Computed values

[PBEsol] CdHg₂SeTe₂ (P3m1, #156): unit cell volume (Z = 1) = 194.8 Å³, volume per atom = 32.47 Å³
[SevenNet-l3i5 (machine-learned potential)] FeAlSe3 (Cmc21) (remark: doubtful: it relaxed to a cell whose proportions differ from the given one's by over 8%): unit cell volume = 393.7 Å³, number of atoms in the cell = 20